Calculated properties

Q: What does PBEsol+SOC give for Mn6ZnGe (space group P-6m2) (remark: another spin order may be lower)?
A: The total spin moment is 19.10 μB/formula unit.

Q: What does r²SCAN give for La2YRhO6 (space group R-3, rhombohedral)?
A: The total spin moment is 0.00 μB/formula unit.

Q: What does r²SCAN give for beta-SrCN2 (space group R-3m, rhombohedral)?
A: The total magnetic moment per formula unit is 0.00 μB.

Q: What does r2SCAN+rVV10 give for Sn2P2BrCl (space group P2_1, monoclinic)?
A: The net moment is 0.00 μB/formula unit.

Task: estimate the r2SCANh result for La3BeTiS7 (space group P63) (remark: the magnetic order is undecided).
Answer: magnetic moment 0.00 μB/formula unit

Task: estimate the r2SCAN+rVV10 result for TaNb2Te5 (space group C222_1, orthorhombic) (remark: the magnetic order is undecided).
Answer: net magnetic moment 0.00 μB per formula unit

Q: What does r²SCAN give for Li15Cu8Si8 (space group R-3m, rhombohedral)?
A: The net magnetic moment is 0.00 μB per formula unit.

Q: What does r2SCAN+rVV10 give for LiOH·2H2O (space group I4cm, tetragonal)?
A: The net magnetic moment per formula unit is 0.00 μB.

Q: What does r2SCAN+rVV10 give for GdAc2O4Cl (space group P4/mmm, tetragonal) (remark: the magnetic order is undecided)?
A: The magnetic moment is 7.00 μB/formula unit.

Task: estimate the revTPSS result for TiCr2Mo3N6 (space group P-31m, trigonal) (remark: another spin order may be lower).
Answer: magnetic moment 2.61 μB per formula unit

Task: estimate the HSE result for ScMnPd6 (space group P4/mmm) (remark: other calculations of this phase find no net moment).
Answer: net magnetic moment 4.59 μB per formula unit

Q: What does r²SCAN give for Zr6Pb3C2O (space group P6_3/mcm, hexagonal)?
A: The magnetic moment per formula unit is 0.00 μB.

Task: estimate the r²SCAN result for Na2WTcO6 (space group R3, rhombohedral).
Answer: total spin moment per formula unit 0.00 μB

Q: What does r²SCAN give for Ba2Rh3Ir (space group R-3m, rhombohedral)?
A: The total magnetic moment is 0.94 μB per formula unit.

Q: What does GGA-PBE give for Mn2ReCSn (space group P4/mmm, tetragonal) (remark: another spin order may be lower)?
A: The total magnetic moment per formula unit is 2.62 μB.

Q: What does r²SCAN give for CsTa2O5F (space group I-4m2)?
A: The total magnetic moment is 0.00 μB/formula unit.

Q: What does optB86b-vdW give for CrPt12 (space group Im-3, cubic) (remark: not the ground state)?
A: The total magnetic moment is 1.11 μB/formula unit.

Task: estimate the r2SCAN+U result for Ra2CuHgO4 (space group P4/mmm, tetragonal).
Answer: total spin moment 0.00 μB/formula unit

Q: What does GGA-PBE give for Mg2TeS (space group Pna21)?
A: The total magnetic moment is 0.00 μB/formula unit.

Task: estimate the r2SCAN+U result for Al4V2O9 (space group P-3c1, trigonal).
Answer: total spin moment 0.00 μB per formula unit

Task: estimate the r²SCAN result for Fe3Co4Si (space group I4/mmm, tetragonal).
Answer: total spin moment 15.72 μB/formula unit

Task: estimate the r²SCAN result for CoMn3MoN5 (space group P6_3mc, hexagonal).
Answer: total magnetic moment 0.00 μB per formula unit

Q: What does GGA-PBEsol give for Mn3Ag4In (space group I4/mmm, tetragonal) (remark: not the ground state)?
A: The magnetic moment per formula unit is 11.63 μB.

Q: What does r²SCAN give for Zr2B2N (space group R-3m)?
A: The magnetic moment is 0.00 μB/formula unit.